First-principles data

r2SCAN run on SrReO3 (Pm-3m) finished: mean atomic volume = 12.6 A^3/atom
r2SCAN run on rhombohedral rubidium germyl (#160) finished: calculated band gap E_g = 3.17 eV